First-principles data

Compound & Symmetry & Method & r²SCAN energy gap without spin-orbit interaction [eV] \\
\hline
orthorhombic Ba$_2$GaAlTe$_5$ & #36 & r2SCAN & 0.86 \\
Cu2HgGeSeS3 & Cm & r2SCAN & 0.23 \\
Ba2OS & R-3m & r2SCAN & 2.40 \\
orthorhombic AgTaO$_3$ & - & r2SCAN & 2.16 \\